- rhombohedral NaBiSe2 (sodium bismuth selenide) in #166: DFT-PBEsol cell volume V (hexagonal axes) 316.9 Å³, number of formula units Z 3, volume per atom 26.41 Å³
- orthorhombic BaYAgTe3 (barium yttrium silver telluride) in #63: DFT-r2SCAN cell volume V (Z = 4) 786.9 Å³
- rhombohedral Ca4N2HI in #166: PBEsol+D3 cell volume V (hexagonal axes) 439.7 Å³, number of atoms in the cell 24, volume per atom 18.32 Å³
- orthorhombic Fe2SrNAs in #63: PET-OMat-S (machine-learned potential) cell volume V 295.0 Å³, number of atoms in the cell 20, volume per atom 14.75 Å³